compound & case & method & remark & E_a(CH4(g) dissociative adsorption, RPBE) [eV] & transition-state energy E_TS for dissociative adsorption of CH4 with the RPBE functional [eV] \\
\hline
pyrochlore iridate Nd2Ir2O7 & (111) slab & RPBE & on the first side of (111), C next to Ir, H to Ir and O & 0.965 & 0.96 \\